Calculated properties

rhombohedral In$_{8}$N$_{7}$As (space group R3, rhombohedral)
functional: PBEsol
unit-cell volume (hexagonal axes): 743.5 Å³
number of atoms in the cell: 48

rhombohedral CuGePS (space group R3m, rhombohedral)
functional: SevenNet-0 (machine-learned potential)
cell volume V (hexagonal axes, 12 atoms): 231.2 Å³

tetragonal La$_{3}$AuZn$_{2}$ (space group P4/mmm, tetragonal)
functional: HSE12
unit cell volume (Z = 1): 163.3 Å³

rhombohedral potassium graphite (KC$_{8}$) (space group R3m, rhombohedral)
functional: r2SCAN+rVV10
cell volume V (hexagonal axes, Z = 3): 339.1 Å³

CuS (space group Pmmn)
functional: r2SCAN+D3(BJ)
volume of the unit cell (Z = 2): 67.40 Å³

CsB3O5 (space group P212121)
functional: PBE
unit-cell volume: 520.9 Å³
number of atoms in the cell: 36
volume per atom: 14.47 Å³

orthorhombic LiIO$_{2}$Cl$_{2}$ (space group Cmcm, orthorhombic)
functional: r2SCAN
volume of the unit cell (24 atoms): 447.6 Å³
volume per atom: 18.65 Å³

trigonal MgYAl$_{4}$ (space group P$\bar{3}$m1, trigonal)
functional: PBEsol
cell volume V (12 atoms): 229.1 Å³